At the r2SCAN+rVV10 with HSE06 band edges level, MgAl<sub>2</sub>O<sub>4</sub> (111) on top of La<sub>4</sub>Ti<sub>3</sub>O<sub>12</sub> (0001) shows a VBO (film − the substrate) of 0.03 eV and a CBO (film − the substrate) of 2.80 eV. At the r2SCAN+rVV10 with HSE06 band edges level, SrCN<sub>2</sub> (11-20) on top of ZnCN<sub>2</sub> (110) shows a VBO (film − the substrate) of 0.63 eV and a CBO (film − the substrate) of 0.12 eV. According to r2SCAN+rVV10 with HSE06 band edges, BeO (0001)B on top of Li<sub>2</sub>O (111), coincidence cell 2 has a VBO (film − the substrate) of -2.24 eV and a CBO (film − the substrate) of 0.687 eV.